Computed values

C2NiO6Zn [R-3, No. 148] by DFT (PBE) (remark: another spin order may be lower) => magnetic moment 2.0 μB per formula unit
BN [F-43m] by hybrid DFT (HSE06) => magnetic moment 0.00 μB per formula unit
intermetallic Y8Ir [P-62m, No. 189] by DFT (r2SCAN) => magnetic moment 2.0 μB per formula unit
tungsten rhenium cobalt boride WReCo2B2 [Pmn21, No. 31] by DFT (r2SCAN) => magnetic moment 0.00 μB per formula unit
TaV2C3 [P-6m2] by AM05 (remark: another spin order may be lower) => magnetic moment 1.00 μB per formula unit
monoclinic NbTe2 [C2/m] by DFT (r2SCAN) => magnetic moment 0.00 μB per formula unit
intermetallic Dy4MgBi5 [P3m1, No. 156] by DFT (r2SCAN) (remark: 4f moments left out) => magnetic moment 0.00 μB per formula unit
manganese vanadium telluride Mn2VTe5 [Pbca, No. 61] by r2SCAN+rVV10 (remark: the magnetic order is undecided) => magnetic moment 0.00 μB per formula unit
intermetallic Co3Ni3In2 [R3m, No. 160] by BEEF-vdW (remark: another spin order may be lower) => magnetic moment 5.20 μB per formula unit
Hf4KO24Sb2Te2Y3 [P-3, No. 147] by DFT (r2SCAN) => magnetic moment 0.00 μB per formula unit
manganese telluride MnTe [P42/mnm, No. 136] by hybrid DFT (HSE06) (remark: not the ground state) => magnetic moment 5.00 μB per formula unit
intermetallic EuIrCu [Imma, No. 74] by DFT (PBE) => magnetic moment 6.70 μB per formula unit
hafnium cadmium nitride Hf2CdN [P63/mmc, No. 194] by DFT (r2SCAN) => magnetic moment 0.00 μB per formula unit
AlLiO6Si2 [P1, No. 1] by DFT (r2SCAN) => magnetic moment 0.00 μB per formula unit
Fe2Pd8Pt [C2/m] by DFT (r2SCAN) => magnetic moment 9.70 μB per formula unit
intermetallic CePdBi [P63/mmc, No. 194] by HISS => magnetic moment 1.03 μB per formula unit